DFT results

N12 run on Ba3Ge2Si2 (Immm) finished: theoretical band gap = 0.00 eV